With r2SCAN, we obtain for La4ZnIn (space group C2/m) an E above hull of 35 meV per atom, an E_coh per atom of 3.60 eV per atom, a DOS at E_F of 0.77 per eV per atom, an unrenormalized Sommerfeld coefficient γ_0 of 10.86 mJ/(mol K²) and a mass per unit volume of 6.35 g/cm3.
Calculations on Hf2CrIr (space group #225) with r2SCAN yield an E above hull of 132 meV per atom, an E_coh per atom of 6.31 eV per atom, a DOS at E_F of 0.82 per eV per atom, an unrenormalized Sommerfeld coefficient γ_0 of 7.68 mJ/(mol K²), a mass per unit volume of 14.81 g/cm3 and a formation energy per atom including spin-orbit coupling of -0.495 eV per atom.
Calculations on La6HfO12 (space group R-3) with r2SCAN yield an E above hull of 96 meV per atom, an E_coh per atom of 6.83 eV per atom, a DOS at E_F of 0.47 per eV per atom, an unrenormalized Sommerfeld coefficient γ_0 of 21.3 mJ/(mol K²), a mass per unit volume of 6.45 g/cm3 and a formation energy per atom including spin-orbit coupling of -3.464 eV per atom.
With r2SCAN, we obtain for MnPd4In3 (space group #123) an E above hull of 7 meV per atom, an E_coh per atom of 3.91 eV per atom, a DOS at E_F of 0.38 per eV per atom, an unrenormalized Sommerfeld coefficient γ_0 of 7.04 mJ/(mol K²) and a mass per unit volume of 10.17 g/cm3.
With r2SCAN, we obtain for VMnRu (space group #156) an E above hull of 43 meV per atom, an E_coh per atom of 4.97 eV per atom, a DOS at E_F of 0.58 per eV per atom, an unrenormalized Sommerfeld coefficient γ_0 of 4.11 mJ/(mol K²) and a mass per unit volume of 8.52 g/cm3.
With r2SCAN, we obtain for Mg2ZrRh (space group I4/mmm) an E above hull of 59 meV per atom, an E_coh per atom of 4.02 eV per atom, a DOS at E_F of 0.47 per eV per atom, an unrenormalized Sommerfeld coefficient γ_0 of 4.44 mJ/(mol K²) and a mass per unit volume of 5.18 g/cm3.
Calculations on Sc2Hf2Al (space group #63) with r2SCAN yield an E above hull of 72 meV per atom, an E_coh per atom of 5.03 eV per atom, a DOS at E_F of 0.80 per eV per atom, an unrenormalized Sommerfeld coefficient γ_0 of 9.45 mJ/(mol K²), a mass per unit volume of 7.35 g/cm3 and a formation energy per atom including spin-orbit coupling of -0.155 eV per atom.
Calculations on V5Ga5Al2 (space group #12) with r2SCAN yield an E above hull of 103 meV per atom, an E_coh per atom of 3.93 eV per atom, a DOS at E_F of 0.38 per eV per atom, an unrenormalized Sommerfeld coefficient γ_0 of 10.8 mJ/(mol K²) and a mass per unit volume of 6.22 g/cm3.
With r2SCAN, we obtain for FeNi14Sb (space group #123) an E above hull of 51 meV per atom, an E_coh per atom of 4.54 eV per atom, a DOS at E_F of 1.21 per eV per atom, an unrenormalized Sommerfeld coefficient γ_0 of 45.6 mJ/(mol K²), a mass per unit volume of 9.31 g/cm3 and a formation energy per atom including spin-orbit coupling of -0.014 eV per atom.
With r2SCAN, we obtain for Pd4Cu5Sb (space group #2) an E above hull of 44 meV per atom, an E_coh per atom of 4.02 eV per atom, a DOS at E_F of 0.28 per eV per atom, an unrenormalized Sommerfeld coefficient γ_0 of 6.7 mJ/(mol K²), a mass per unit volume of 10.37 g/cm3 and a formation energy per atom including spin-orbit coupling of -0.171 eV per atom.
Calculations on ScZr3Pd4 (space group I4/mmm) with r2SCAN yield an E above hull of 77 meV per atom, an E_coh per atom of 5.35 eV per atom, a DOS at E_F of 0.82 per eV per atom, an unrenormalized Sommerfeld coefficient γ_0 of 15.36 mJ/(mol K²) and a mass per unit volume of 8.38 g/cm3.
With r2SCAN, we obtain for Y2FeCuC (space group #123) an E above hull of 26 meV per atom, an E_coh per atom of 5.15 eV per atom, a DOS at E_F of 0.40 per eV per atom, an unrenormalized Sommerfeld coefficient γ_0 of 4.75 mJ/(mol K²) and a mass per unit volume of 5.70 g/cm3.
Calculations on CoNiPd2 (space group #123) with r2SCAN yield an E above hull of 55 meV per atom, an E_coh per atom of 4.36 eV per atom, a DOS at E_F of 0.95 per eV per atom, an unrenormalized Sommerfeld coefficient γ_0 of 8.92 mJ/(mol K²) and a mass per unit volume of 10.43 g/cm3.
With r2SCAN, we obtain for Hf2Co3Ni4 (space group #69) an E above hull of 27 meV per atom, an E_coh per atom of 5.40 eV per atom, a DOS at E_F of 0.70 per eV per atom, an unrenormalized Sommerfeld coefficient γ_0 of 14.85 mJ/(mol K²), a mass per unit volume of 11.26 g/cm3 and a formation energy per atom including spin-orbit coupling of -0.349 eV per atom.
Calculations on CaPtAl2 (space group #63) with r2SCAN yield an E above hull of 0.0 meV per atom, an E_coh per atom of 4.67 eV per atom, a DOS at E_F of 0.38 per eV per atom, an unrenormalized Sommerfeld coefficient γ_0 of 3.60 mJ/(mol K²), a mass per unit volume of 6.01 g/cm3 and a formation energy per atom including spin-orbit coupling of -0.929 eV per atom.
With r2SCAN, we obtain for Sr2Pt2In3 (space group #12) an E above hull of 52 meV per atom, an E_coh per atom of 3.95 eV per atom, a DOS at E_F of 0.40 per eV per atom, an unrenormalized Sommerfeld coefficient γ_0 of 6.51 mJ/(mol K²), a mass per unit volume of 8.69 g/cm3 and a formation energy per atom including spin-orbit coupling of -0.765 eV per atom.
Calculations on Cs4UNp3Se8 (space group #166) with r2SCAN+rVV10 yield an E above hull of 0.0 meV per atom, an E_coh per atom of 4.60 eV per atom, a DOS at E_F of 0.04 per eV per atom, an unrenormalized Sommerfeld coefficient γ_0 of 1.6 mJ/(mol K²), a mass per unit volume of 6.47 g/cm3 and a formation energy per atom including spin-orbit coupling of -1.675 eV per atom.
Calculations on Y2FeC2 (space group #12) with r2SCAN yield an E above hull of 28 meV per atom, an E_coh per atom of 5.97 eV per atom, a DOS at E_F of 0.46 per eV per atom, an unrenormalized Sommerfeld coefficient γ_0 of 5.45 mJ/(mol K²) and a mass per unit volume of 5.34 g/cm3.
Calculations on Zr4MnGa3 (space group #25) with r2SCAN yield an E above hull of 57 meV per atom, an E_coh per atom of 4.84 eV per atom, a DOS at E_F of 0.60 per eV per atom, an unrenormalized Sommerfeld coefficient γ_0 of 11.20 mJ/(mol K²) and a mass per unit volume of 6.80 g/cm3.
Calculations on BaRh5As3 (space group #63) with r2SCAN yield an E above hull of 14 meV per atom, an E_coh per atom of 4.89 eV per atom, a DOS at E_F of 0.45 per eV per atom, an unrenormalized Sommerfeld coefficient γ_0 of 9.54 mJ/(mol K²) and a mass per unit volume of 9.09 g/cm3.
With r2SCAN, we obtain for Hf2Nb2Zn (space group #139) an E above hull of 10 meV per atom, an E_coh per atom of 5.52 eV per atom, a DOS at E_F of 1.04 per eV per atom, an unrenormalized Sommerfeld coefficient γ_0 of 12.30 mJ/(mol K²), a mass per unit volume of 10.75 g/cm3 and a formation energy per atom including spin-orbit coupling of -0.113 eV per atom.
Calculations on CoPdPt (space group #63) with r2SCAN yield an E above hull of 0.0 meV per atom, an E_coh per atom of 4.94 eV per atom, a DOS at E_F of 0.67 per eV per atom, an unrenormalized Sommerfeld coefficient γ_0 of 4.77 mJ/(mol K²), a mass per unit volume of 14.38 g/cm3 and a formation energy per atom including spin-orbit coupling of -0.097 eV per atom.
With r2SCAN, we obtain for Y2Cr4Al3C3 (space group #15) an E above hull of 0.0 meV per atom, an E_coh per atom of 5.00 eV per atom, a DOS at E_F of 0.40 per eV per atom, an unrenormalized Sommerfeld coefficient γ_0 of 11.3 mJ/(mol K²) and a mass per unit volume of 5.04 g/cm3.
With r2SCAN, we obtain for Rb2K(CO3)2 (space group #12) an E above hull of 21 meV per atom, an E_coh per atom of 4.88 eV per atom, a DOS at E_F of 0.79 per eV per atom, an unrenormalized Sommerfeld coefficient γ_0 of 20.5 mJ/(mol K²) and a mass per unit volume of 2.97 g/cm3.
Calculations on DyRhBi (space group #189) with r2SCAN (remark: 4f levels left out) yield an E above hull of 0.0 meV per atom, a DOS at E_F of 0.50 per eV per atom, an unrenormalized Sommerfeld coefficient γ_0 of 3.51 mJ/(mol K²), a mass per unit volume of 11.91 g/cm3 and a formation energy per atom including spin-orbit coupling of -0.809 eV per atom.
With r2SCAN, we obtain for Ag2InTeSe4 (space group #119) an E above hull of 65 meV per atom, an E_coh per atom of 2.80 eV per atom, a DOS at E_F of 0.28 per eV per atom, an unrenormalized Sommerfeld coefficient γ_0 of 5.28 mJ/(mol K²), a mass per unit volume of 6.91 g/cm3 and a formation energy per atom including spin-orbit coupling of -0.234 eV per atom.
With r2SCAN, we obtain for Ti3Ir2Ge3 (space group P-62m) an E above hull of 67 meV per atom, an E_coh per atom of 5.67 eV per atom, a DOS at E_F of 0.41 per eV per atom, an unrenormalized Sommerfeld coefficient γ_0 of 7.76 mJ/(mol K²), a mass per unit volume of 9.76 g/cm3 and a formation energy per atom including spin-orbit coupling of -0.677 eV per atom.
Calculations on Ag2ZnSn (space group #123) with r2SCAN yield an E above hull of 122 meV per atom, an E_coh per atom of 2.52 eV per atom, a DOS at E_F of 0.32 per eV per atom, an unrenormalized Sommerfeld coefficient γ_0 of 2.96 mJ/(mol K²), a mass per unit volume of 8.79 g/cm3 and a formation energy per atom including spin-orbit coupling of 0.096 eV per atom.
Calculations on Ca3AgP (space group #62) with r2SCAN+rVV10 yield an E above hull of 71 meV per atom, an E_coh per atom of 3.40 eV per atom, a DOS at E_F of 0.54 per eV per atom, an unrenormalized Sommerfeld coefficient γ_0 of 6.35 mJ/(mol K²) and a mass per unit volume of 3.14 g/cm3.
With r2SCAN, we obtain for NaReO2F2 (space group Cmcm) an E above hull of 0.0 meV per atom, an E_coh per atom of 5.01 eV per atom, a DOS at E_F of 0.20 per eV per atom, an unrenormalized Sommerfeld coefficient γ_0 of 2.88 mJ/(mol K²), a mass per unit volume of 5.80 g/cm3 and a formation energy per atom including spin-orbit coupling of -2.325 eV per atom.
Calculations on Pd8Sb2Se (space group #12) with r2SCAN yield an E above hull of 58 meV per atom, an E_coh per atom of 4.01 eV per atom, a DOS at E_F of 0.37 per eV per atom, an unrenormalized Sommerfeld coefficient γ_0 of 9.7 mJ/(mol K²), a mass per unit volume of 10.61 g/cm3 and a formation energy per atom including spin-orbit coupling of -0.324 eV per atom.
Calculations on SrY5Mg6 (space group #71) with r2SCAN yield an E above hull of 34 meV per atom, an E_coh per atom of 2.79 eV per atom, a DOS at E_F of 0.85 per eV per atom, an unrenormalized Sommerfeld coefficient γ_0 of 24.1 mJ/(mol K²) and a mass per unit volume of 3.23 g/cm3.